DFT results

1. BaCu₃PSe₅ (P-1): DFT-r2SCAN cell volume V (40 atoms) 947.6 Å³, volume per atom 23.69 Å³
2. TiNbRu₂ (Fm-3m): DFT (LDA) unit cell volume (16 atoms) 232.0 Å³
3. NaEuAsS4 (Ama2): DFT-r2SCAN unit cell volume (Z = 4) 674.5 Å³
4. Ta6CN2 (P-31c): DFT-PBE unit cell volume (Z = 2) 244.4 Å³
5. Rb₂NaPu₃O₁₂ (R-3m): DFT-r2SCAN volume of the unit cell (hexagonal axes, 54 atoms) 952.0 Å³, volume per atom 17.63 Å³
6. BaIn2O4 (I41/amd): rev-vdW-DF2 unit cell volume (Z = 4) 456.5 Å³
7. YScTl₂S₄ (P2/m): DFT-HSE06 volume of the conventional unit cell 198.2 Å³, number of formula units Z 1
8. K₄CdP₂ (R-3m): DFT-PBEsol unit cell volume (hexagonal axes) 737.4 Å³, number of formula units Z 3
9. NbW (Cmmm): DFT-PBE unit cell volume (Z = 2) 67.78 Å³
10. Th(NO₃)₂(OH)₂·2H₂O (C2/c): r2SCAN+rVV10 unit cell volume (76 atoms) 712.9 Å³
11. WSiSe (P4/nmm): DFT (LDA) cell volume V 100.4 Å³, number of atoms in the cell 6
12. ScMo5 (C2/m): DFT-r2SCAN unit cell volume 194.9 Å³, number of formula units Z 2
13. ZrSeTe (P6₃mc): rVV10 cell volume V (Z = 2) 176.0 Å³
14. A15 V3Sn (Pm-3n): PET-OMat (a learned potential that was trained on PBE), at its own relaxed structure and not DFT's volume of the unit cell (8 atoms) 122.2 Å³
15. Al2SSe2 (I41md): DFT-r2SCAN cell volume 547.2 Å³, number of atoms in the cell 20
16. Hg₂Zn₅S₆Te (R3m): PET-OMat-S (machine-learned potential) unit-cell volume (hexagonal axes) 978.9 Å³, number of atoms in the cell 42
17. bismuth oxide (P4₂/mnm): r2SCAN+rVV10 volume of the unit cell 162.6 Å³, number of atoms in the cell 10
18. P2OSF4 (P21/m): r2SCAN+rVV10 conventional cell volume 264.3 Å³, number of atoms in the cell 16
19. PbCl2-type cadmium fluoride: DFT-PBE cell volume V (Z = 4) 156.0 Å³
20. Sc3MoN5 (P63/mmc): DFT-r2SCAN volume of the unit cell 211.1 Å³, number of formula units Z 2, volume per atom 11.73 Å³
21. Ga₃AlO₆ (P-1): r2SCAN+rVV10 unit cell volume 201.8 Å³, number of atoms in the cell 20
22. Li₂SeO₃ (P-1): r2SCAN+rVV10 conventional cell volume (Z = 2) 143.9 Å³
23. FeAg (P4/mmm): DFT-r2SCAN volume of the unit cell (Z = 1) 29.88 Å³
24. LaNi₂BiAs (P4/nmm): SevenNet-l3i5 (machine-learned potential) unit cell volume (Z = 2) 198.8 Å³